According to r2SCAN meta-GGA, Pt$_{3}$Ir$_{2}$Rh$_{4}$ (C2/m) has a Rh 4d partial density of states at the Fermi level per eV per Rh atom of 1.45, an Ir 5d partial density of states at the Fermi level per eV per Ir atom of 1.43 and a Pt 5d partial density of states at the Fermi level per eV per Pt atom of 0.92.

At the r2SCAN meta-GGA level, the (100) surface of Fr2Na3Br5 (C2/m) (13.2 Å film) shows a surface electron affinity (EA) of 1.3 eV.

According to r2SCAN meta-GGA, ordered Ta$_{0.25}$Nb$_{0.75}$Ru (P4/mmm) has an average interband contribution to Im(ε) in the 800–2500 nm range of 41.

At the SG4 level, cubic perovskite YbCsCl$_{3}$ (uniaxially strained by +0.8% along [110]) shows a softest optical mode frequency at q = 0 (negative if unstable) of 41.40 cm-1, a direction-averaged optical dielectric constant of 2.861 and a directionally averaged long-wavelength refractive index of 1.692.

At the r2SCAN meta-GGA level, VNb$_{2}$Ge$_{6}$ (C222) shows a mean Nb Bader volume of 14.4 Å^3, a mean V Bader volume of 11.1 Å^3 and a mean Ge Bader volume of 16.8 Å^3.

According to r2SCAN+D3(BJ), HfPt2S3Se3 (P3m1) has a volume of 21 A^3/atom.

At the HISS level, Ca2P2O7 (C2/m) shows a softest optical mode frequency at q = 0 (negative if unstable) of 114.0 cm-1.

According to HSE06 with spin–orbit coupling, free holes in WSrON$_{2}$ (P1) has a thermopower at 300 K for a doping level of 1e+18 cm⁻³ of 590 μV K⁻¹, a thermopower at 300 K for a doping level of 1e+19 cm⁻³ of 393 μV K⁻¹, a thermopower at 300 K for a doping level of 1e+20 cm⁻³ of 205 μV K⁻¹ and a thermopower at 300 K for a doping level of 1e+21 cm⁻³ of 50 μV K⁻¹.

According to r2SCAN+rVV10, the (100) face of BaCl$_{2}$ (P4$_{2}$/mnm) has a surface energy of 0.1 J/m².

According to r2SCAN+rVV10, C$_{4}$H$_{6}$CoN$_{14}$ (P-1) has a Co 3d orbital occupancy per atom of 7.3, a barycentre of the filled part of the Co 3d band referenced to the valence band edge E$_{v}$ of -1.95 eV, a C 2p orbital occupancy per atom of 2.5, a barycentre of the filled part of the C 2p band referenced to the valence band edge E$_{v}$ of -6.85 eV, a N 2p orbital occupancy per atom of 3.0 and a barycentre of the filled part of the N 2p band referenced to the valence band edge E$_{v}$ of -5.35 eV.

At the r2SCAN meta-GGA level, B2 YIr (Pm-3m) shows a vibrational Helmholtz free energy at 50 K of 23 meV per atom, a vibrational Helmholtz free energy at 100 K of 18 meV per atom, a vibrational Helmholtz free energy at 200 K of -5 meV per atom, a vibrational Helmholtz free energy at 298 K of -40 meV per atom, a vibrational Helmholtz free energy at 600 K of -192 meV per atom and a vibrational Helmholtz free energy at 1000 K of -452 meV per atom.

According to r2SCAN+U, Co$_{4}$La$_{2}$Ba$_{6}$O$_{15}$ (Cc) has a formation energy relative to the convex hull of 0.0 meV per atom and a crystallographic density D$_{x}$ of 6.07 g/cm3.

At the r2SCAN meta-GGA level, MgGaAlSiN4 (I-4) shows a net spin moment of 0.0 Bohr magnetons per atom.

At the r2SCAN+rVV10 level, BiO$_{4}$N (Aem2) shows an elastic stiffness constant C$_{11}$ of 44.7 GPa, an elastic stiffness constant C$_{12}$ of 33.2 GPa, an elastic stiffness constant C$_{13}$ of 22.6 GPa, an elastic stiffness constant C$_{22}$ of 108 GPa, an elastic stiffness constant C$_{23}$ of 23.4 GPa and an elastic stiffness constant C$_{33}$ of 86.7 GPa.

At the r2SCAN+rVV10 with HSE06 band edges level, trigonal ZrTe$_{2}$(0001) on an orthorhombic AlInN$_{2}$(100) [wurtzite (11-20)] substrate, lattice match 3 (remark: this method failed a lab check: a barrier's change between two metals on one substrate) shows an E$_{c}$ − E$_{F}$ at the interface of 1.75 eV and an E$_{F}$ − E$_{v}$ at the interface of 0.767 eV.

At the r2SCAN meta-GGA level, ScCo6Si6 (P6/mmm) shows an average Sc Bader charge of 1.56 e, an average Co Bader charge of -0.45 e and an average Si Bader charge of 0.19 e.